First-principles data

Within r2SCAN with HSE06 band edges, Cl on O's site in Sr2P6O17 [P21] (site 2a at 0.46 0.52 0.56, in the growth that favours it most) is found to have an energy of formation for net charge +1 with the electron chemical potential at the VBM of -2.12 eV, an energy of formation for net charge 0 with the electron chemical potential at the VBM of 2.58 eV and an energy of formation for net charge -1 with the electron chemical potential at the VBM of 6.40 eV.